First-principles data

CaAu intermetallic (#63); r2SCAN meta-GGA; ρ(300 K) 15 μΩ cm